DFT results

Pd2P (Fm-3m) / LDA / conventional cell volume (Z = 4) 176.1 Å³
AgMgInSe3 (Cm) / r2SCAN+rVV10 / cell volume V 325.2 Å³ / number of formula units Z 2
ordered Ga₀.₅Al₀.₅As (P3m1, No. 156) / PET-OMAD-S (machine-learned potential) / volume of the unit cell (4 atoms) 91.32 Å³
GaAl₄N₂P₃ (Cm, No. 8) / r2SCAN / conventional cell volume (20 atoms) 326.3 Å³ / volume per atom 16.32 Å³
K₂ZnCl₂F₂ (I4/mmm, No. 139) / r2SCAN+rVV10 / unit cell volume 266.7 Å³ / number of formula units Z 2
NbC (P6₃/mmc, No. 194) / MACE-MPA-0 (machine-learned potential) / unit cell volume 52.88 Å³ / number of formula units Z 2
Fe₅PtPd₄ (P4/mmm, No. 123) / EAM (force field) / volume of the unit cell (Z = 1) 132.4 Å³ / volume per atom 13.24 Å³
Cu(OH)Br (P2₁/c, No. 14) / r2SCAN+rVV10 / cell volume (16 atoms) 221.4 Å³ / volume per atom 13.84 Å³
Pb₅Sn₄Te₁₀ (C2/m, No. 12) / r2SCAN / unit cell volume 1294 Å³ / number of formula units Z 2
TaN (P63/mmc) / LDA / volume of the conventional unit cell 41.24 Å³ / number of formula units Z 2
RbIrSe2 (R-3m) / GAM / volume of the unit cell (hexagonal axes, 12 atoms) 304.0 Å³ / volume per atom 25.34 Å³
Y₄Ag₃Au₂ (P-3m1, No. 164) / r2SCAN / cell volume 205.4 Å³ / number of atoms in the cell 9 / volume per atom 22.82 Å³
Co₂PtNi (Cmmm, No. 65) / EAM (force field) / unit cell volume 94.05 Å³ / number of formula units Z 2 / volume per atom 11.76 Å³
Mg₃Cd₃S₃Te₂Se (P31m, No. 157) / SevenNet-l3i5 (machine-learned potential) / unit cell volume 344.8 Å³ / number of formula units Z 1
Na₁₁Zn₄As₃ (P-6m2, No. 187) / PBE / unit cell volume (18 atoms) 455.8 Å³ / volume per atom 25.32 Å³
anilite Cu₇S₄ / r2SCAN / volume of the unit cell (Z = 4) 668.4 Å³
YZn₃Al₄ (P4/mmm, No. 123) / r2SCAN+SOC / unit cell volume (Z = 1) 143.1 Å³
TaSCl₂ (C2/m, No. 12) / rev-vdW-DF2 / volume of the conventional unit cell 363.0 Å³ / number of formula units Z 4
RbKAg₂Te₂ (P-3m1, No. 164) / HSE06 / unit cell volume 203.0 Å³ / number of formula units Z 1
Ga₂Sb₂Te₅Se (Cm, No. 8) / rVV10 / unit cell volume 672.7 Å³ / number of atoms in the cell 20 / volume per atom 33.63 Å³
Sr₂La₂Cr₃MoO₁₂ (C2/m, No. 12) / r2SCAN+U / volume of the unit cell (Z = 2) 476.8 Å³ / volume per atom 11.92 Å³
CsFe₄S₈ (P1, No. 1) / r2SCAN / cell volume V (Z = 1) 370.4 Å³
ordered Mg₀.₄Cd₀.₆Se (I-4m2, No. 119) / HSE06 / cell volume (20 atoms) 558.6 Å³ / volume per atom 27.93 Å³
Sn₄SbTe₃ (I4/mmm, No. 139) / r2SCAN+rVV10 / volume of the unit cell (16 atoms) 490.2 Å³
TiCu (P-6m2, No. 187) / vdW-DF-cx / conventional cell volume 27.72 Å³ / number of formula units Z 1 / volume per atom 13.86 Å³
Li2MgCd2Ga (Pmma) / PBEsol / cell volume V 214.1 Å³ / number of formula units Z 2 / volume per atom 17.84 Å³
CaY₂Pt₂Au (I4mm, No. 107) / PBEsol / cell volume (24 atoms) 510.6 Å³
PdBr₂ (R-3m, No. 166) / LDA / cell volume V (hexagonal axes) 200.2 Å³ / number of formula units Z 3
Pb2GeCdTe4 (Cmmm) / PBEsol / unit cell volume (Z = 2) 481.9 Å³
CoFe (Cmme, No. 67) / PBEsol / unit cell volume 86.85 Å³ / number of formula units Z 4
matlockite-type CaClF / r2SCAN+rVV10 / volume of the unit cell (6 atoms) 100.9 Å³
CuNiPdSe₄ (Imma, No. 74) / r2SCAN / volume of the unit cell (Z = 4) 543.2 Å³ / volume per atom 19.40 Å³